Co4NiCu (P3m1, no. 156) was studied in DFT (PBEsol) (remark: another spin order may be lower), where its magnetic moment per formula unit equals 7.00 μB. Within PBE0, BaCuCrTeS2 (P2_1/m, no. 11) (remark: another spin order may be lower) is found to have a magnetic moment per formula unit of 3.0 μB.